DFT results

Germanium replacing silicon paired with magnesium replacing silicon in β-silicon nitride was studied in hybrid DFT (HSE06) (remark: Ge_Si–Mg_Si(-4) has rearranged away from the named sites; some electrons of Ge_Si–Mg_Si(-4) may be the host's own; Ge_Si–Mg_Si(-4) may not be converged), where its metastable transition level ε(3-/4-) measured from the VBM equals 4.25 eV and its metastable transition level ε(3-/4-) measured down from the CBM equals 1.52 eV.

Within hybrid DFT (HSE06), sulfur replacing oxygen in β-gallium oxide is found to have a metastable transition level ε(3+/2+) measured from the VBM of 0.53 eV, a metastable transition level ε(3+/2+) measured down from the CBM of 3.65 eV, a metastable transition level ε(2+/1+) measured from the VBM of 2.06 eV, a metastable transition level ε(2+/1+) measured down from the CBM of 2.13 eV, a metastable transition level ε(1+/0) measured from the VBM of 1.05 eV and a metastable transition level ε(1+/0) measured down from the CBM of 3.14 eV.

Within hybrid DFT (HSE06), zirconium replacing lanthanum paired with interstitial hydrogen in hexagonal lanthanum oxide (space group P$\bar{3}$m1) is found to have a metastable transition level ε(1-/2-) measured from the VBM of 4.82 eV and a metastable transition level ε(1-/2-) measured down from the CBM of 0.48 eV.

Carbon replacing oxygen paired with lutetium replacing hafnium in baddeleyite-type hafnium oxide was studied in hybrid DFT (HSE06), where its metastable transition level ε(4+/3+) measured from the VBM equals 1.71 eV, its metastable transition level ε(4+/3+) measured down from the CBM equals 3.97 eV, its metastable transition level ε(2+/1+) measured from the VBM equals 3.28 eV, its metastable transition level ε(2+/1+) measured down from the CBM equals 2.41 eV, its metastable transition level ε(1+/0) measured from the VBM equals 2.99 eV and its metastable transition level ε(1+/0) measured down from the CBM equals 2.69 eV.